First-principles data

SrIn₂S₄ (strontium indium sulfide) (space group I422, no. 97) was studied in PBEsol, where its unit cell volume (Z = 2) equals 352.8 Å³.
MgZnSe2 (space group P63mc) was studied in PBE, where its conventional cell volume equals 202.1 Å³ and its number of formula units Z equals 2.
In₂GaAlO₆ (indium gallium aluminum oxide) (space group P6̄m2, no. 187) was studied in PBEsol, where its unit cell volume (10 atoms) equals 112.1 Å³ and its volume per atom equals 11.21 Å³.
Within PBEsol, Co3PdSi4 (space group R3) is found to have a cell volume V (hexagonal axes, 24 atoms) of 274.6 Å³.